{"formula": "Ca2Ni3Ge", "sg": "#166", "xc": "r2SCAN+rVV10", "net magnetisation [μB per formula unit]": 0.00}